Simulation summary

compound & symmetry & functional & result \\
\hline
CaSrTi2O6 & P4/mmm & r²SCAN & volume of the unit cell (10 atoms) 117.3 Å³ \\
GaN (gallium nitride) & P4/nmm & r2SCAN+rVV10 & volume of the conventional unit cell 48.16 Å³; number of formula units Z 2 \\
Sc6Zn7 & R-3m & MACE-MPA-0 (machine-learned potential) & unit cell volume (hexagonal axes) 712.4 Å³; number of formula units Z 3 \\
Na$_{2}$PdH$_{4}$ & I4/mmm & PBEsol & unit cell volume 180.5 Å³; number of atoms in the cell 14 \\
NaBiSe$_{2}$ & P4/mmm & LDA & unit-cell volume 100.4 Å³; number of formula units Z 1 \\
Ta$_{2}$Nb$_{4}$CN$_{5}$ & C2/m & PBEsol & cell volume V 252.1 Å³; number of atoms in the cell 24 \\
Pd$_{8}$SnAs$_{2}$ & C2/m & r²SCAN & cell volume V (22 atoms) 346.9 Å³; volume per atom 15.77 Å³ \\
K$_{2}$Se$_{2}$ (potassium diselenide) & P$\bar{6}$2m & r2SCAN+rVV10 & cell volume V (12 atoms) 406.0 Å³; volume per atom 33.83 Å³ \\
Ti$_{2}$ZnAl$_{3}$ & Cmmm & r²SCAN & volume of the unit cell (12 atoms) 185.6 Å³; volume per atom 15.47 Å³ \\
ZrTaGaC & P6$_{3}$mc & r²SCAN & conventional cell volume (Z = 2) 123.4 Å³ \\
SiGeS2Se2 & P1 & LDA & unit-cell volume 278.3 Å³; number of formula units Z 2 \\
LiHf$_{2}$Rh & Fm$\bar{3}$m & PBEsol & unit cell volume (16 atoms) 270.7 Å³; volume per atom 16.92 Å³ \\